| Crystal | Space group | Case | Method | Remark | Result | lab value |
|---|---|---|---|---|---|---|
| tetragonal CaLa2Ta2N6 | I4/mmm | p-type carriers | r2SCAN + SOC | The undoped crystal's own electrons and holes change the coefficient by 10 μV/K or more up to 10¹⁸ per cm³ at 300 K, up to 10¹⁹ at 600 K and up to 10²⁰ at 900 K, and the second set's often at heavier doping and lower temperature too. Those values, of which some even have their sign reversed, hang on the gap, and on giving electrons and holes the same relaxation time. r2SCAN usually makes a gap too narrow. HSE06 gives these bands a gap of 0.78 eV | highest power factor over relaxation time (300 K) 6.0 ×10¹⁰ W/(m K² s); highest power factor over relaxation time (600 K) 13 ×10¹⁰ W/(m K² s); highest power factor over relaxation time (900 K) 24 ×10¹⁰ W/(m K² s) | - |
| hexagonal CrMn6P4 | P-6m2 | - | DFT (r2SCAN) | - | absorption of a small sphere in water (400 to 700 nm) 14 μm²/μm³; absorption of a small sphere in water (700 to 1350 nm) 4.8 μm²/μm³ | - |
| Sc5TiPt6 | Immm | - | DFT (r2SCAN) | - | wavelength (dip in reflectance) 450 nm; reflectance (dip in reflectance) 20 % | - |
| monoclinic AgMg2InS4 | Cm | - | AMSET without the carriers' screening of phonons (r2SCAN's bands fitted to HSE06's, with spin-orbit coupling) | - | share of polar phonons in the pure crystal's scattering of electrons at 600 K 95 %; ratio of the best axis's peak power factor with electrons at 600 K by AMSET to the worst axis's at that doping 1.7; peak power factor with electrons at 600 K by AMSET along the best axis 3.7 μW/(cm K²); conductivity with 10¹⁹ electrons per cm³ at 600 K by AMSET 55 S/cm; mobility with 10¹⁹ electrons per cm³ at 600 K by AMSET 34 cm²/(V s) | - |
| monoclinic ZrO2 | - | O-site N adjacent to a H interstitial | DFT (r2SCAN) | - | metastable transition level above valence band (+4/+3) 0.68 eV; metastable transition level above valence band (+3/+2) 0.10 eV; metastable transition level above valence band (+2/+1) 1.24 eV; metastable transition level above valence band (+1/0) 0.63 eV | - |
| hexagonal LaCaSi4 | P6/mmm | - | DFT (LDA) | - | volume 20 Å³/atom | - |
| monoclinic SrZn2F6 | C2/m | - | DFT (PBEsol) | - | elastic Debye temperature 317.1 K | - |
| triclinic Na6VF12 | P-1 | - | hybrid DFT (HSE06) | - | sizes of the largest moments within atomic spheres (F) 0.48 μB | - |
| RbHoO2(0001) on a Ba2CaWO6(101) substrate | - | - | r2SCAN+rVV10 with HSE06 band edges | 4f levels left out | valence offset (film less substrate) 0.02 eV; conduction offset (film less substrate) 0.84 eV | - |
| triclinic Ge4Se3S | P-1 | S-site F | hybrid DFT (HSE06) | - | transition level above valence band (+1/-1) 1.09 eV; transition level below conduction band (+1/-1) 0.38 eV | - |
| Ba3Al2Ge2 | Immm | - | DFT (r2SCAN) | - | field gradient Vzz (Al) -1.09 ×10²¹ V/m²; field gradient's asymmetry (Al) 0.39; quadrupole coupling size (Al) 3.86 MHz; highest NQR line (Al) 1.13 MHz; field gradient Vzz (Ge) 2.20 ×10²¹ V/m²; field gradient's asymmetry (Ge) 0.81 | - |
| orthorhombic GeMo2O6 | Pnnm | - | r2SCAN+U | - | volume 11 Å³/atom | - |
| tetragonal La3AuGa2 | P4/mmm | (001) biaxial strain, ε∥ = -2.25%, ε⊥ = 0 | DFT (PBEsol) | - | lowest optical phonon at the zone centre (negative if imaginary) 57.04 cm⁻¹ | - |
| cubic TaTl3Po4 | I-43m | - | hybrid DFT (HSE06) | - | theoretical least direct gap 1.68 eV; theoretical band gap with spin-orbit coupling 0.88 eV; theoretical least direct gap with spin-orbit coupling 0.99 eV | - |
| monoclinic RhAs2 | P21/c | As-site P, Wyckoff 4e, fractional coordinates (0.16, 0.13, 0.82), defect formation energy minimized over allowed chemical potentials | r2SCAN with HSE06 band edges | - | formation energy with Fermi level in mid gap 0.04 eV | - |
| α-AgGaO2 | R-3m | - | AFQMC | - | cohesive energy 4.255 eV/atom | - |
| monoclinic PdZrTe3 | P21/m | - | r2SCAN+rVV10 | - | states at Fermi level with spin-orbit coupling 0.62 per eV per atom | - |
| rhombohedral PbRe2O6 | R-3m | - | DFT (r2SCAN) | - | field gradient Vzz (Re) -1.40 ×10²¹ V/m²; field gradient's asymmetry (Re) 0.99; quadrupole coupling size (Re) 65.8 MHz; highest NQR line (Re) 17.4 MHz | - |
| orthorhombic Hf3ZrSi2 | Fmm2 | - | DFT (r2SCAN) | - | volume 19 Å³/atom | - |
| tetragonal TaV5Mo4 | P4/mmm | - | DFT (r2SCAN) | - | bulk modulus 226 GPa | - |
| monoclinic Na9LuSi4S12 | C2 | - | r2SCAN shifted to the HSE06 gap | - | refractive index at long wavelengths 2.08; electronic permittivity 4.32; refractive index at 589 nm 2.15; birefringence at long wavelengths 0.093; birefringence at 589 nm 0.104; Abbe number 21 | - |
| Sc7Ge2Te2 | Imm2 | - | DFT (PBEsol) | - | density of states within about 0.4 eV of the Fermi level 1.021 states/eV per atom | - |
| trigonal BaCa2O3 | P-3m1 | - | DFT (r2SCAN) | - | highest polar longitudinal frequency 515 cm-1 | - |
| Ga2TeSe4 | I4/m | - | SCAN+rVV10 | - | hole mass (harmonic mean over directions) 0.922 m_e | - |
| hexagonal LiMg4Os2H13 | P63/mmc | vacant Mg site, 4e (0, 0, 0.15), μi from equilibrium with the host's decomposition phases | r2SCAN with HSE06 band edges | further charges may be stable | formation energy with Fermi level in mid gap 2.56 eV | - |
| rhombohedral Rb2FeSe2O6 | R-3m | in the unit cell of K2FeSe2O6 | hybrid DFT (HSE06) | - | theoretical band gap 3.5 eV | - |
| Hf6CoAl2 | P-62m | (11-20) surface | DFT (r2SCAN) | on the first side of (11−20), with the saddle 0.33 eV below the gas | barrier to splitting gaseous H2 in r2SCAN 0 eV | - |
| trigonal Ti2VS2Se4 | P3m1 | - | r2SCAN+D3(BJ) | - | net moment 0.1 μB/atom | - |
| Al0.44Nb0.29Hf0.27O1.93 glass | - | - | r2SCAN+rVV10 | a learned potential made the glass | electronic dielectric constant 3.89; static dielectric constant 15.5 | - |
| monoclinic SrMo3O6(PO4)2 | P21/m | - | r2SCAN+U | - | elastic constant (C46) -10.0 GPa | - |
| cubic Ba4MnSb3O12 | Im-3m | - | r2SCAN+U | - | energy of formation -2.4 eV/atom | - |
| bcc V | - | - | DFT (r2SCAN) | doubtful | phonon-limited resistivity at 300 K 30 μΩ cm | resistivity 19 μΩ cm (bcc) |